Task: estimate the r²SCAN+rVV10 result for KCs3OBr2 (space group No. 71).
Answer: volume of the conventional unit cell 534.7 Å³, number of atoms in the cell 14 and volume per atom 38.19 Å³

Q: What does r²SCAN+rVV10 give for Zr2SbN (space group No. 194)?
A: The volume of the conventional unit cell (Z = 2) is 138.7 Å³.

Q: What does DFT (PBEsol) give for WCuBa2O6 (space group No. 225)?
A: The volume of the conventional unit cell (Z = 4) is 528.4 Å³ and the volume per atom is 13.21 Å³.

Task: estimate the AM05 result for In2Cu2NiPdZr2 (space group No. 115).
Answer: volume of the conventional unit cell (Z = 1) 128.9 Å³